Computed values

In2PSb (space group R3m) by r²SCAN+SOC → calculated energy gap 0.0 eV
ScTi2N3 (space group I4/mmm) by r2SCAN → enthalpy of formation -2.0 eV/atom
RbKAuP (space group Amm2), neutral K_Au defect, supercell size: 32 atoms by PBEsol → calculated largest Eg near the Fermi energy 0.534 eV, calculated highest occupied to lowest unoccupied eigenvalue gap 0.534 eV
Th3Co3Sb4 (space group I-43d) by r2SCAN → wavelength at the reflectance minimum 560 nm, dip reflectivity R_dip 43 %